Computed values

PET-MAD-S 1.6 (machine-learned potential) predicts that Ti2Mo2Ru in I4/mmm, no. 139 has a unit cell volume of 154.4 Å³ and a number of formula units Z of 2. MACE-MPA-0 (machine-learned potential) gives Pd5NiGe3 in Amm2, no. 38 a unit cell volume (18 atoms) of 269.3 Å³. TM gives Pb3Au2Zn2P4 in P-3m1, no. 164 a unit cell volume (Z = 1) of 232.8 Å³ and a volume per atom of 21.16 Å³. PET-OMat-S (machine-learned potential) gives WNbAlC in P-3m1, no. 164 a unit cell volume of 113.4 Å³ and a number of atoms in the cell of 8. SCAN predicts that Ga6AlP2As5 in R3m (remark: doubtful: the cell isn't fully relaxed) has a unit cell volume (hexagonal axes, Z = 3) of 924.7 Å³. PBEsol gives TiW2Al5 in P4/mmm, no. 123 a unit cell volume (8 atoms) of 120.4 Å³ and a volume per atom of 15.05 Å³. r2SCAN predicts that MnV2O3 in Cmcm, no. 63 has a unit cell volume of 240.5 Å³ and a number of formula units Z of 4. SG4 predicts that Nb2Ni in C2/m has a unit cell volume of 90.33 Å³, a number of formula units Z of 2 and a volume per atom of 15.06 Å³. PET-MAD-S 1.6 (machine-learned potential) gives Ti2HfC3 in I4/mmm a unit cell volume (12 atoms) of 132.5 Å³. PBEsol gives Ag4CoIr3Te8 in R-3m, no. 166 a unit cell volume (hexagonal axes, 48 atoms) of 1265 Å³. r2SCAN predicts that Ba4GeS5 in I4, no. 79 has a unit cell volume of 625.7 Å³ and a number of formula units Z of 2. r2SCAN gives Ta2As in Pnma, no. 62 a unit cell volume (Z = 4) of 202.1 Å³ and a volume per atom of 16.84 Å³.